Simulation summary

Ge3 P4 Sn1 [R-3m, rhombohedral] by r²SCAN+D3(BJ) -> cell volume V (hexagonal axes) 1099 Å³, number of formula units Z 6
Ni2 Ta1 V5 [P-4m2, tetragonal] by DFT-r2SCAN -> cell volume V 105.0 Å³, number of formula units Z 1, volume per atom 13.13 Å³
Co4 Pd1 [Immm, orthorhombic] by PET-OMat-S (machine-learned potential) -> cell volume V 118.7 Å³, number of formula units Z 2, volume per atom 11.87 Å³
B5 Be1 Ti3 [Cmcm, orthorhombic] by DFT-r2SCAN -> cell volume V (Z = 4) 329.0 Å³, volume per atom 9.140 Å³
ordered K0.5Na0.5CaIBr2 [Amm2, orthorhombic] by DFT (LDA) -> cell volume V 616.5 Å³, number of atoms in the cell 20
calcium magnesium tungstate [P21/c, monoclinic] by r²SCAN+U -> cell volume V (Z = 2) 231.4 Å³, volume per atom 11.57 Å³
ordered Cd0.8Zn0.2Se0.2Te0.8 [Cm, monoclinic] by PET-MAD-S 1.6 (machine-learned potential) -> cell volume V 648.0 Å³, number of atoms in the cell 20
N1 Pt1 Ti3 [Cmcm, orthorhombic] by DFT-r2SCAN -> cell volume V 273.4 Å³, number of atoms in the cell 20, volume per atom 13.67 Å³